r²SCAN predicts that Ca3MgIn2 (space group Cmmm) has an energy above hull (E_hull) of 14 meV per atom, an atomisation energy per atom of 2.56 eV per atom, a density of states at the Fermi energy of 0.53 per eV per atom, a band-structure Sommerfeld coefficient γ_band of 7.50 mJ/(mol K²) and a calculated density of 3.57 g/cm3. r²SCAN gives BaAg8As4 (space group I4/m, tetragonal) an energy above hull (E_hull) of 91 meV per atom, an atomisation energy per atom of 2.96 eV per atom, a density of states at the Fermi energy of 0.30 per eV per atom, a band-structure Sommerfeld coefficient γ_band of 9.1 mJ/(mol K²) and a calculated density of 7.82 g/cm3. r²SCAN gives RhPt2Zn (space group Cmmm, orthorhombic) an energy above hull (E_hull) of 0.0 meV per atom, an atomisation energy per atom of 4.91 eV per atom, a density of states at the Fermi energy of 0.73 per eV per atom, a band-structure Sommerfeld coefficient γ_band of 6.88 mJ/(mol K²), a calculated density of 16.15 g/cm3 and an E_form (SOC) of -0.331 eV per atom. r²SCAN predicts that Hf2IrAl3 (space group R-3m) has an energy above hull (E_hull) of 5 meV per atom, an atomisation energy per atom of 5.89 eV per atom, a density of states at the Fermi energy of 0.50 per eV per atom, a band-structure Sommerfeld coefficient γ_band of 7.02 mJ/(mol K²), a calculated density of 10.51 g/cm3 and an E_form (SOC) of -0.788 eV per atom. r²SCAN predicts that Ag8Au2Sn (space group C2/m) has an energy above hull (E_hull) of 28 meV per atom, an atomisation energy per atom of 3.03 eV per atom, a density of states at the Fermi energy of 0.27 per eV per atom, a band-structure Sommerfeld coefficient γ_band of 7.0 mJ/(mol K²), a calculated density of 11.62 g/cm3 and an E_form (SOC) of -0.018 eV per atom. r²SCAN gives La3Ni2Pd2Ge4 (space group Immm) an energy above hull (E_hull) of 0.0 meV per atom, an atomisation energy per atom of 4.95 eV per atom, a density of states at the Fermi energy of 0.65 per eV per atom, a band-structure Sommerfeld coefficient γ_band of 16.9 mJ/(mol K²) and a calculated density of 7.71 g/cm3. r²SCAN gives YRuGa4 (space group Pmma, orthorhombic) an energy above hull (E_hull) of 48 meV per atom, an atomisation energy per atom of 4.19 eV per atom, a density of states at the Fermi energy of 0.30 per eV per atom, a band-structure Sommerfeld coefficient γ_band of 4.32 mJ/(mol K²) and a calculated density of 7.30 g/cm3. r²SCAN predicts that LaY2Au2 (space group P4/mbm, tetragonal) has an energy above hull (E_hull) of 73 meV per atom, an atomisation energy per atom of 4.52 eV per atom, a density of states at the Fermi energy of 1.06 per eV per atom, a band-structure Sommerfeld coefficient γ_band of 12.50 mJ/(mol K²), a calculated density of 8.93 g/cm3 and an E_form (SOC) of -0.744 eV per atom. r²SCAN predicts that ScHfN2 (space group P4/mmm, tetragonal) has an energy above hull (E_hull) of 0.0 meV per atom, an atomisation energy per atom of 7.10 eV per atom, a density of states at the Fermi energy of 0.21 per eV per atom, a band-structure Sommerfeld coefficient γ_band of 1.96 mJ/(mol K²), a calculated density of 9.14 g/cm3 and an E_form (SOC) of -2.110 eV per atom. r²SCAN gives VNi6Pt (space group P-6m2, hexagonal) an energy above hull (E_hull) of 112 meV per atom, an atomisation energy per atom of 4.86 eV per atom, a density of states at the Fermi energy of 1.07 per eV per atom, a band-structure Sommerfeld coefficient γ_band of 20.08 mJ/(mol K²), a calculated density of 10.94 g/cm3 and an E_form (SOC) of -0.081 eV per atom. r²SCAN gives La2MgCu3 (space group P-3m1, trigonal) an energy above hull (E_hull) of 83 meV per atom, an atomisation energy per atom of 3.64 eV per atom, a density of states at the Fermi energy of 0.68 per eV per atom, a band-structure Sommerfeld coefficient γ_band of 9.66 mJ/(mol K²) and a calculated density of 6.29 g/cm3. r²SCAN gives Ba2AgSn6 (space group P-3m1, trigonal) an energy above hull (E_hull) of 43 meV per atom, an atomisation energy per atom of 3.38 eV per atom, a density of states at the Fermi energy of 0.40 per eV per atom, a band-structure Sommerfeld coefficient γ_band of 8.55 mJ/(mol K²), a calculated density of 6.80 g/cm3 and an E_form (SOC) of -0.434 eV per atom. r²SCAN predicts that Hf3Mo2Pt (space group P-3m1) has an energy above hull (E_hull) of 64 meV per atom, an atomisation energy per atom of 6.45 eV per atom, a density of states at the Fermi energy of 0.72 per eV per atom, a band-structure Sommerfeld coefficient γ_band of 10.14 mJ/(mol K²), a calculated density of 14.26 g/cm3 and an E_form (SOC) of -0.449 eV per atom. r2SCAN+rVV10 gives Tl4SeS2 (space group Cmcm, orthorhombic) an energy above hull (E_hull) of 19 meV per atom, an atomisation energy per atom of 2.97 eV per atom, a density of states at the Fermi energy of 0.02 per eV per atom, a band-structure Sommerfeld coefficient γ_band of 0.35 mJ/(mol K²), a calculated density of 7.77 g/cm3 and an E_form (SOC) of -0.303 eV per atom. r²SCAN predicts that CrPd6Pt2 (space group P-1) has an energy above hull (E_hull) of 21 meV per atom, an atomisation energy per atom of 4.50 eV per atom, a density of states at the Fermi energy of 1.40 per eV per atom, a band-structure Sommerfeld coefficient γ_band of 29.79 mJ/(mol K²), a calculated density of 13.42 g/cm3 and an E_form (SOC) of -0.117 eV per atom. r²SCAN predicts that Hf2P (space group Pnnm, orthorhombic) has an energy above hull (E_hull) of 0.0 meV per atom, an atomisation energy per atom of 6.47 eV per atom, a density of states at the Fermi energy of 0.51 per eV per atom, a band-structure Sommerfeld coefficient γ_band of 3.60 mJ/(mol K²), a calculated density of 11.71 g/cm3 and an E_form (SOC) of -1.098 eV per atom. r2SCAN+rVV10 predicts that Hf4SnTe5 (space group C2/m, monoclinic) has an energy above hull (E_hull) of 113 meV per atom, an atomisation energy per atom of 5.01 eV per atom, a density of states at the Fermi energy of 0.38 per eV per atom, a band-structure Sommerfeld coefficient γ_band of 9.0 mJ/(mol K²), a calculated density of 8.70 g/cm3 and an E_form (SOC) of -0.737 eV per atom. r2SCAN+rVV10 gives Sc3Sb2Te (space group Immm, orthorhombic) an energy above hull (E_hull) of 14 meV per atom, an atomisation energy per atom of 4.68 eV per atom, a density of states at the Fermi energy of 0.37 per eV per atom, a band-structure Sommerfeld coefficient γ_band of 5.28 mJ/(mol K²), a calculated density of 5.57 g/cm3 and an E_form (SOC) of -1.223 eV per atom. r²SCAN gives Pt4Cu5Ag (space group Pmmm) an energy above hull (E_hull) of 44 meV per atom, an atomisation energy per atom of 4.62 eV per atom, a density of states at the Fermi energy of 0.52 per eV per atom, a band-structure Sommerfeld coefficient γ_band of 12.3 mJ/(mol K²), a calculated density of 14.67 g/cm3 and an E_form (SOC) of -0.104 eV per atom. r²SCAN gives K2Pt3PuO12 (space group R-3m, rhombohedral) an energy above hull (E_hull) of 93 meV per atom, an atomisation energy per atom of 4.32 eV per atom, a density of states at the Fermi energy of 0.09 per eV per atom, a band-structure Sommerfeld coefficient γ_band of 3.8 mJ/(mol K²), a calculated density of 6.82 g/cm3 and an E_form (SOC) of -1.263 eV per atom. r2SCAN+rVV10 gives La5Sb2Te2 (space group Cmce, orthorhombic) an energy above hull (E_hull) of 80 meV per atom, an atomisation energy per atom of 4.99 eV per atom, a density of states at the Fermi energy of 0.69 per eV per atom, a band-structure Sommerfeld coefficient γ_band of 14.67 mJ/(mol K²), a calculated density of 6.75 g/cm3 and an E_form (SOC) of -1.461 eV per atom. r²SCAN predicts that La6MgAg5 (space group Immm) has an energy above hull (E_hull) of 18 meV per atom, an atomisation energy per atom of 3.53 eV per atom, a density of states at the Fermi energy of 0.80 per eV per atom, a band-structure Sommerfeld coefficient γ_band of 22.6 mJ/(mol K²) and a calculated density of 6.84 g/cm3. r2SCAN+rVV10 gives Cu2SnTe4 (space group I-42m) an energy above hull (E_hull) of 57 meV per atom, an atomisation energy per atom of 3.19 eV per atom, a density of states at the Fermi energy of 0.55 per eV per atom, a band-structure Sommerfeld coefficient γ_band of 9.03 mJ/(mol K²), a calculated density of 6.29 g/cm3 and an E_form (SOC) of -0.088 eV per atom. r²SCAN predicts that DyAgSi (space group P-62m, hexagonal) has an energy above hull (E_hull) of 0.0 meV per atom, a density of states at the Fermi energy of 0.13 per eV per atom, a band-structure Sommerfeld coefficient γ_band of 0.93 mJ/(mol K²) and a calculated density of 8.34 g/cm3.